DFT results

We ran r²SCAN on ScHfPd2 (Fm-3m) and found that its calculated bandgap energy is 0.00 eV. When a V_Ca center in baghdadite (Ca₃ZrSi₂O₉) (site 4e at 0.36 0.08 0.39) is calculated with r2SCAN with HSE06 band edges, the PL FWHM (300 K, electron capture, initial charge -1) is 0.76 eV. We ran HSE06 + spin-orbit coupling on electrons as charge carriers in monoclinic Cu₂HfS₃ (P2₁/m) and found that its S (600 K, doping 1e+18 cm⁻³) is -668 μV/K, its S (600 K, doping 1e+19 cm⁻³) is -470 μV/K, its S (600 K, doping 1e+20 cm⁻³) is -271 μV/K and its S (600 K, doping 1e+21 cm⁻³) is -68 μV/K. We ran r²SCAN on tetragonal Mg₂NiIr₃Ge₄ (P4̄m2) and found that its elastic stiffness C11 is 165 GPa, its elastic stiffness C12 is 123 GPa, its elastic stiffness C13 is 132 GPa, its elastic stiffness C33 is 272 GPa, its elastic stiffness C44 is 32.3 GPa and its elastic stiffness C66 is 51.9 GPa. When orthorhombic CaCo₂GeC (Cmcm) is calculated with r²SCAN, the optical absorption per unit volume of a small spherical particle in water between 400 and 700 nm is 15 μm²/μm³ and the optical absorption per unit volume of a small spherical particle in water between 700 and 1350 nm is 5.9 μm²/μm³. When open-framework silicon (Si24) is calculated with r2SCAN shifted to the HSE06 gap, the refractive index along the a axis at 589 nm is 3.77, the real part of the refractive index for E ∥ b at 589 nm is 4.08 and the index of refraction for c-polarized light (589 nm) is 3.69. When Si (Fd-3m) is measured, the refractive index is 3.42 (at 4000 nm). When Si (diamond, Fd-3m) is measured, the refractive index is 3.44 (at 2500 nm). When orthorhombic V₅Mo₆Mn (Immm) is calculated with r²SCAN, the average Bader volume of V is 10.6 Å3, the average Bader volume of Mo is 17.3 Å3 and the average Bader volume of Mn is 12.7 Å3. We ran PET-OMat-S (machine-learned potential) on Ba3Hf3AsP5 (Cm) and found that its GH is 43.85 GPa, its E_Hill is 109.2 GPa, its Γ-point frequency of the computational cell's topmost phonon branch is 304.7 cm-1, its ΔH_mix relative to BaHfAs₂ (R3̄m) and BaHfP₂ (R3̄m) is 1.244 meV atom⁻¹, its VRH Poisson's ratio is 0.244 and its aggregate compressional wave velocity VP is 4.470 km/s. When tetragonal CaSb₂Se₂F₄ (I4/mmm) is calculated with r²SCAN, the formation enthalpy is -2.12 eV/atom. We ran r²SCAN on tetragonal LiTl₃O₄ (I4̄2m) and found that its number of electrons in occupied 6s states per Tl atom is 1.1, its centroid of the occupied Tl 6s PDOS (E_VBM = 0) is -5.57 eV, its number of electrons in occupied 6p states per Tl atom is 0.8, its centroid of the occupied Tl 6p PDOS (E_VBM = 0) is -3.91 eV, its number of electrons in occupied 2p states per O atom is 4.9 and its centroid of the occupied O 2p PDOS (E_VBM = 0) is -3.30 eV. When the (100) facet of orthorhombic PuMoB₄ (Pbam) (B-terminated, with PuMoB₂ beneath) is calculated with r²SCAN, the γ_surf is 2.98 J/m2. We ran r²SCAN on Ti2Mn3Si (P63/mmc) and found that its optical absorption per unit volume of a small spherical particle in water between 400 and 700 nm is 12 μm²/μm³ and its optical absorption per unit volume of a small spherical particle in water between 700 and 1350 nm is 3.7 μm²/μm³. When monoclinic Rb₂TlAlCl₆ (P2₁/c) is calculated with r2SCAN+rVV10, the mean atomic volume is 29.0 A^3/atom. When hexagonal SnWS₂Se₂ (P6̄m2) is calculated with SCAN+rVV10, the mean atomic volume is 21.6 A^3/atom. When a F_Se center in orthorhombic WMoSe₄ (Cmm2) (site 4e at 0 0.12 0.33) is calculated with r2SCAN+rVV10 with HSE06 band edges, the ZPL (h⁺ capture at q = 0) is 0.77 eV, the dFC (hole capture, initial charge state 0) is 0.37 eV, the mean energy of the phonons coupled to hole capture by a centre of charge 0 is 21 meV, the lower bound on the Huang–Rhys factor S for hole capture in charge state 0 is 17.7, the crossing-point barrier for nonradiative multiphonon hole capture by the center in charge state 0 is 0.10 eV and the peak emission energy Eem for hole capture at charge 0 (if radiative) is 0.40 eV. We ran HSE on orthorhombic TiNiSi and found that its calculated bandgap energy is 0.00 eV.